Computed values

Calculations on monoclinic CsKCuBr4 (P21/m, no. 11) with r²SCAN+U+rVV10 yield an E_hull of 23 meV per atom and a density of 3.98 g/cm^3.
With DFT-r2SCAN, we obtain for orthorhombic CdAs (Pbca, no. 61) an E_hull of 11 meV per atom, an E_coh of 2.13 eV atom⁻¹ and a density of 6.49 g/cm^3. Experimentally, it has a density of 6.63 g/cm³ (orthorhombic).
With r²SCAN+rVV10, we obtain for cubic Rb2NaLuBr6 (Fm-3m, no. 225) an E_hull of 20 meV per atom, an E_coh of 3.64 eV atom⁻¹ and a density of 4.19 g/cm^3.
With DFT-r2SCAN, we obtain for tetragonal Na4SnS4 (P-421c, no. 114) an E_hull of 0.0 meV per atom, an E_coh of 3.30 eV atom⁻¹, a density of 2.64 g/cm^3 and an energy of formation including the spin-orbit interaction of -1.149 eV atom⁻¹. In experiments on it, the density is 2.637 g/cm³ (tetragonal, calculated from X-ray cell).
With DFT-r2SCAN, we obtain for tetragonal SrY2F8 (P4/mmm, no. 123) an E_hull of 91 meV per atom, an E_coh of 5.89 eV atom⁻¹ and a density of 4.09 g/cm^3.
With r²SCAN+rVV10, we obtain for C33H33Fe3MoO3P3 (R3) an E_hull of 258 meV per atom, an E_coh of 4.94 eV atom⁻¹ and a density of 1.86 g/cm^3.
With r²SCAN+rVV10, we obtain for rhombohedral C12H18S6 (R-3, no. 148) an E_hull of 102 meV per atom, an E_coh of 4.31 eV atom⁻¹ and a density of 1.58 g/cm^3.
Calculations on orthorhombic Li2VF4 (Imma, no. 74) with r²SCAN+U yield an E_hull of 28 meV per atom and a density of 3.16 g/cm^3.
Calculations on Mg2Zn3SeS4 (I-4m2) with DFT-r2SCAN yield an E_hull of 41 meV per atom, an E_coh of 3.41 eV atom⁻¹ and a density of 3.51 g/cm^3.
Calculations on cubic K2ThNpO6 (Fm-3m, no. 225) with DFT-r2SCAN yield an E_hull of 69 meV per atom, an E_coh of 6.00 eV atom⁻¹, a density of 6.42 g/cm^3 and an energy of formation including the spin-orbit interaction of -3.124 eV atom⁻¹.
With DFT-r2SCAN, we obtain for monoclinic Rb2Tl2PtO6 (C2/m, no. 12) an E_hull of 0.0 meV per atom, an E_coh of 3.66 eV atom⁻¹, a density of 7.71 g/cm^3 and an energy of formation including the spin-orbit interaction of -1.070 eV atom⁻¹.
With DFT-r2SCAN, we obtain for monoclinic LaYPdSe3 (P21/m, no. 11) an E_hull of 29 meV per atom, an E_coh of 5.16 eV atom⁻¹ and a density of 6.42 g/cm^3.
With r²SCAN+rVV10, we obtain for Au2GeTe2 (P21/c) an E_hull of 109 meV per atom, an E_coh of 3.29 eV atom⁻¹, a density of 8.36 g/cm^3 and an energy of formation including the spin-orbit interaction of 0.056 eV atom⁻¹.
Calculations on hexagonal RbGaSn (P63/mmc, no. 194) with DFT-r2SCAN yield an E_hull of 10 meV per atom, an E_coh of 2.56 eV atom⁻¹, a density of 4.29 g/cm^3 and an energy of formation including the spin-orbit interaction of -0.274 eV atom⁻¹.
Calculations on hexagonal YHCl2 (P63/mmc, no. 194) with r²SCAN+rVV10 yield an E_hull of 0.0 meV per atom, an E_coh of 4.44 eV atom⁻¹ and a density of 3.43 g/cm^3.
Calculations on monoclinic CsH2AsO3S (Cm, no. 8) with DFT-r2SCAN yield an E_hull of 43 meV per atom, an E_coh of 3.73 eV atom⁻¹ and a density of 3.34 g/cm^3.
With r²SCAN+rVV10, we obtain for hexagonal KLuTe2 (P63/mmc, no. 194) an E_hull of 8 meV per atom, an E_coh of 4.20 eV atom⁻¹, a density of 5.76 g/cm^3 and an energy of formation including the spin-orbit interaction of -1.557 eV atom⁻¹.
Calculations on Ba2As2S5 (Pca21) with r²SCAN+rVV10 yield an E_hull of 0.0 meV per atom, an E_coh of 4.19 eV atom⁻¹ and a density of 4.08 g/cm^3.
Calculations on rhombohedral TlAl3(BO3)4 (R32, no. 155) with DFT-r2SCAN yield an E_hull of 0.0 meV per atom, an E_coh of 6.25 eV atom⁻¹, a density of 4.83 g/cm^3 and an energy of formation including the spin-orbit interaction of -2.655 eV atom⁻¹.
With DFT-r2SCAN, we obtain for monoclinic K2Cu(SeO3)2 (C2/m, no. 12) an E_hull of 0.0 meV per atom, an E_coh of 3.78 eV atom⁻¹ and a density of 3.94 g/cm^3.
With DFT-r2SCAN, we obtain for tetragonal BaBr2F8 (I-4, no. 82) an E_hull of 0.0 meV per atom, an E_coh of 2.93 eV atom⁻¹ and a density of 3.98 g/cm^3.
With DFT-r2SCAN, we obtain for rhombohedral Ra2LaBiO6 (R-3, no. 148) an E_hull of 0.0 meV per atom, an E_coh of 5.17 eV atom⁻¹, a density of 8.45 g/cm^3 and an energy of formation including the spin-orbit interaction of -2.502 eV atom⁻¹.
Calculations on C13H8I2O (Ccc2) with r²SCAN+rVV10 yield an E_hull of 224 meV per atom, an E_coh of 5.19 eV atom⁻¹, a density of 2.43 g/cm^3 and an energy of formation including the spin-orbit interaction of 0.008 eV atom⁻¹.
Calculations on tetragonal La3Ge2 (P4/mbm, no. 127) with DFT-r2SCAN yield an E_hull of 68 meV per atom, an E_coh of 4.75 eV atom⁻¹ and a density of 6.44 g/cm^3.